Computed values

IrO2 (#136)
functional: PBEsol
cell volume V (Z = 2): 63.25 Å³

Hf2BCl2 (#194)
functional: r2SCAN+rVV10
cell volume V (Z = 2): 191.2 Å³

ZnSi4C3N2 (I-4m2)
functional: r2SCAN
cell volume V: 205.6 Å³
number of atoms in the cell: 20

Sc6P2Te3Se (#12)
functional: r2SCAN
cell volume V (24 atoms): 534.0 Å³

Pb2AuTaO6 (#225)
functional: PET-MAD-S 1.6 (machine-learned potential)
cell volume V: 556.0 Å³
number of atoms in the cell: 40
volume per atom: 13.90 Å³

Rb3Mg2Cl7 (#139)
functional: r2SCAN+rVV10
cell volume V: 639.4 Å³
number of formula units Z: 2

ScAl3N4 (#156)
functional: PBEsol
cell volume V: 90.67 Å³
number of formula units Z: 1

TaPd6Cu5 (#65)
functional: r2SCAN
cell volume V (24 atoms): 329.3 Å³

CaCdSn (P63/mmc)
functional: SevenNet-0 (machine-learned potential)
cell volume V: 160.6 Å³
number of formula units Z: 2

Ca2Ag (#139)
functional: PBEsol
cell volume V: 176.9 Å³
number of formula units Z: 2
volume per atom: 29.49 Å³

BiOF (#129)
functional: PBE
cell volume V: 322.6 Å³
number of atoms in the cell: 18

Pb3Ge5 (R3m)
functional: MACE-MPA-0 (machine-learned potential)
cell volume V (hexagonal axes): 712.0 Å³
number of atoms in the cell: 24
volume per atom: 29.67 Å³

Bi2Hg2Te3 (#164)
functional: r2SCAN+rVV10
cell volume V (Z = 1): 238.8 Å³
volume per atom: 34.12 Å³

SrSnSe2 (R-3m)
functional: r2SCAN
cell volume V (hexagonal axes): 354.7 Å³
number of formula units Z: 3

Sc2InN3 (Immm)
functional: SevenNet-l3i5 (machine-learned potential)
cell volume V: 145.2 Å³
number of atoms in the cell: 12

ThZrBi (#139)
functional: r2SCAN+rVV10
cell volume V (12 atoms): 336.1 Å³